## hexagonal antiperovskite Ba$_{3}$SbN, mobile holes (h⁺)
r2SCAN + SOC results
remark: The undoped crystal's own electrons and holes change the coefficient by 10 μV/K or more up to 10¹⁸ per cm³ at 900 K, and the second set's often at heavier doping and lower temperature too. Those values hang on the gap, and on giving electrons and holes the same relaxation time. r2SCAN usually makes a gap too narrow. HSE06 gives these bands a gap of 1.30 eV
thermoelectric power (TEP) at room temperature with doping of 1e+18 per cubic centimetre: 336 μV/K
thermoelectric power (TEP) at room temperature with doping of 1e+19 per cubic centimetre: 160 μV/K
thermoelectric power (TEP) at room temperature with doping of 1e+20 per cubic centimetre: 68 μV/K
thermoelectric power (TEP) at room temperature with doping of 1e+21 per cubic centimetre: 45 μV/K

## PdTa$_{2}$O$_{6}$ (Immm)
r2SCAN+rVV10 results
cell volume per atom: 12 Å³ per atom

## chalcopyrite AGSe
r2SCAN+rVV10 results
bulk modulus B: 60 GPa
measured: bulk modulus 54.8 GPa (chalcopyrite)

## CsVO$_{2}$(SeO$_{3}$) (P2$_{1}$)
r2SCAN results
electron Fröhlich coupling constant: 11.5
hole Fröhlich coupling constant: 12.5
average LO phonon energy: 40 meV